formula, symmetry, case, theory, remark, result
Li2P2S6, #12, -, DFT-r2SCAN, -, high-frequency dielectric constant 4.66; ionic dielectric constant 4.25; refractive index (RI) 2.16; birefringence 0.317; optical reflectivity at photon energies below E_g 0.135; optical polarizability 27.9 Å³ per formula unit
Ba5Co5O13Cl, C2/m, -, r2SCAN+U, -, average Bader volume of Ba 22.2 Å³; average Bader volume of Co 7.8 Å³; average Bader volume of Cl 27.2 Å³; average Bader volume of O 12.7 Å³
CaLaCuGa, #216, -, DFT-r2SCAN, -, minimum calcium–copper bond distance d_min 3.17 angstrom; minimum lanthanum–copper bond distance d_min 3.17 angstrom; minimum lanthanum–gallium bond distance d_min 3.17 angstrom
Sr2ZnGe2O7, P-421m, -, DFT-r2SCAN, signs depend on the cell's orientation, piezoelectric constant e14 0.13 C/m²; piezoelectric constant e36 -0.04 C/m²
KClO3 phase II, R3m, -, DFT-r2SCAN, -, "single-axis rms displacement u_rms (K, 0 K) 0.067 angstrom; single-axis rms displacement u_rms (Cl, 0 K) 0.053 angstrom; single-axis rms displacement u_rms (O, 0 K) 0.079 angstrom"
Ba3Bi2WO9, #165, -, DFT-r2SCAN, -, number of electrons in occupied 5d states per W atom 3.0; DOS-weighted average of E − E_VBM over occupied W 5d states -5.15 eV; number of electrons in occupied 2p states per O atom 5.1; DOS-weighted average of E − E_VBM over occupied O 2p states -3.10 eV
Mg2NF, I41/amd, -, DFT-r2SCAN, -, main component V_zz of the EFG tensor at Mg -3.45 ×10²¹ V/m²; Mg-site field-gradient asymmetry parameter 0.65; absolute value of eQV_zz/h at the magnesium nucleus 16.6 MHz; highest pure quadrupole resonance frequency of magnesium 4.65 MHz; main component V_zz of the EFG tensor at N -0.023 ×10²¹ V/m²; N-site field-gradient asymmetry parameter 0.00
Zr6MnSn2, P-62m, at 8 GPa, DFT-r2SCAN, -, cell parameter a 7.849 angstrom; cell parameter along the c axis 3.403 angstrom; density 7.681 g/cm3; average nearest-neighbor distance ⟨d_NN⟩ 2.781 angstrom; shortest Zr–neighbor distance in the first coordination shell 2.560 angstrom; longest Zr bond length in the first coordination shell 3.403 angstrom
Ni3PtAl4, P4/mmm, -, DFT-r2SCAN, "metallic, and in good metals electrons carry most of the heat", electronic thermal conductivity from the Wiedemann–Franz law at 300 K 64 W/mK; B/G 2.81; longitudinal sound velocity 5.81 km s⁻¹; shear sound velocity 2.86 km s⁻¹; average sound speed v_avg 3.21 km s⁻¹; Debye temperature (Θ_D) 412 K; amorphous limit of the lattice thermal conductivity 1.2 W/mK
CuAu-ordered Ga2SbAs, #115, -, r2SCAN + SOC, "The undoped crystal's own electrons and holes change the coefficient by 10 μV/K or more up to 10¹⁹ per cm³ at 600 K and up to 10¹⁹ at 900 K, and the second set's often at heavier doping and lower temperature too. Those values, of which some even have their sign reversed, hang on the gap, and on giving electrons and holes the same relaxation time. r2SCAN usually makes a gap too narrow. HSE06 gives these bands a gap of 0.47 eV", intrinsic Seebeck coefficient along the a axis at 300 K -212 μV K⁻¹; intrinsic Seebeck coefficient along the a axis at 600 K -149 μV K⁻¹; intrinsic Seebeck coefficient along the a axis at 900 K -116 μV K⁻¹; intrinsic c-axis thermopower at 300 K -234 μV K⁻¹; intrinsic c-axis thermopower at 600 K -152 μV K⁻¹; intrinsic c-axis thermopower at 900 K -110 μV K⁻¹
Cr2Sn, #69, -, DFT-r2SCAN, -, density 6.84 g/cm3; cohesive energy per atom 3.26 eV per atom; DOS at E_F 0.28 per eV per atom
Ta2W2Cu, #139, -, DFT-PBEsol, -, elastic stiffness constant C33 306.3 GPa; elastic stiffness constant C44 99.73 GPa; Voigt-Reuss-Hill Poisson ratio ν_VRH 0.342; polycrystalline longitudinal sound velocity 4.630 km s⁻¹; aggregate shear-wave velocity V_S 2.267 km s⁻¹; θ_D^el 303.0 K
Sc6Fe2Bi, #71, -, DFT-r2SCAN, -, average net Bader charge per Sc atom 1.10 e; average net Bader charge per Fe atom -2.27 e; average net Bader charge per Bi atom -2.06 e
SbSeS5, P1, holes, HSE06 + SOC, -, 600 K Seebeck coefficient when doped to 1e+18 carriers per cubic centimeter 730 μV K⁻¹; 600 K Seebeck coefficient when doped to 1e+19 carriers per cubic centimeter 531 μV K⁻¹; 600 K Seebeck coefficient when doped to 1e+20 carriers per cubic centimeter 332 μV K⁻¹; 600 K Seebeck coefficient when doped to 1e+21 carriers per cubic centimeter 131 μV K⁻¹
YMnAu4, #123, "(110) slab, film thickness 7.5 Å", DFT-r2SCAN, -, work function Φ 4.05 eV
Sc4Ru2ZnGa, #166, -, DFT-r2SCAN, -, V/N 17.3 Å^3/atom
Ba2YInSe5, #36, "(010) slab, outermost layer Se, subsurface InSe, from the bulk band edges", r2SCAN+rVV10, -, E_vac − E_CBM 4.45 eV
BaSn3S4, #6, (11-1) slab, r2SCAN+rVV10, -, surface formation energy 0.43 J m-2
KNa3(SeO3)2, #147, -, r2SCAN shifted to the HSE06 gap, -, ordinary-ray index of refraction at a wavelength of 589 nm 1.72; refractive index along the c axis at 589 nm 1.60
ScZr, #62, -, DFT-r2SCAN, -, Sc 3d projected DOS at the Fermi level (states/eV per Sc atom) 0.84; Zr 4d projected DOS at the Fermi level (states/eV per Zr atom) 1.01
Mg3BN3, #123, -, r2SCAN's bands fitted to HSE06's (with spin-orbit coupling), -, "HSE06 band gap of the underlying bands, including spin–orbit coupling 1.26 eV"
CaCuSF, #129, "H_i center, defect formation energy minimized over growth conditions", r2SCAN with HSE06 band edges, -, defect formation energy with E_F halfway between the VBM and CBM 2.44 eV
PrBr3, #176, -, r2SCAN+rVV10 and r2SCAN, -, Fröhlich coupling constant α for electrons 3.09; stabilisation energy of the electron polaron 73 meV; polaronic electron mass 2.2 m_0; effective LO phonon energy ħω_LO 23 meV
KPuSnS3, #11, -, r2SCAN+rVV10, -, CBM effective mass 9.10 m_0
hexagonal ZrO, P-62m, -, DFT-r2SCAN, -, ΔE_f -2.92 eV per atom
Mg2GaVN4, #31, -, DFT-r2SCAN, -, electron effective mass along c 2.5 m_0; electron mass parallel to the a-axis 3.1 m_0; b-axis electron effective mass 11 m_0
Sc2MgPd4In, #123, -, DFT-r2SCAN, -, Sc 3d projected DOS at the Fermi level (states/eV per Sc atom) 0.78; Pd 4d projected DOS at the Fermi level (states/eV per Pd atom) 0.21; In 5s projected DOS at the Fermi level (states/eV per In atom) 0.064; In 5p projected DOS at the Fermi level (states/eV per In atom) 0.58
ScGe, P21/m, -, PET-OMAD-S (machine-learned potential), -, V/N 18.5 Å^3/atom
C18H20CuN4O6, #2, -, r2SCAN+rVV10, -, electron mass 13° off the c-axis 11 m_0; effective electron mass at 14° to the a* axis 28 m_0
Ti6PdPt, #200, +2.25% isotropic strain within the (110) plane, OFR2, -, V/N 16.0 Å^3/atom
YZnGa, #186, -, DFT-PBEsol, without LO-TO splitting, highest Γ-point phonon frequency 221 1/cm
NH4TiOF3, #28, -, r2SCAN + SOC, -, valence-band spin splitting Δ_v 12 meV; SOC-induced conduction-band spin splitting 5 meV; spin-splitting coefficient α_CB 0.07 eV Å